r2SCAN predicts that Os2Ti5 (space group R-3m, #166) has a resistivity–mean free path product along the worst axis of 21.6 ×10⁻¹⁶ Ω m².